First-principles data

- orthorhombic SnSi5Ge10 [Imm2]: GFN1-xTB (tight binding) cell volume V 767.4 Å³, number of formula units Z 2
- orthorhombic Nb4CoAg2 [Cmmm]: LDA volume of the conventional unit cell 222.6 Å³, number of atoms in the cell 14
- monoclinic Pb3S2Se [C2/c]: PET-OMat-S (machine-learned potential) unit cell volume 673.5 Å³, number of formula units Z 4
- CsKMgPb [P4/nmm]: r2SCAN unit cell volume 407.0 Å³, number of formula units Z 2, volume per atom 50.87 Å³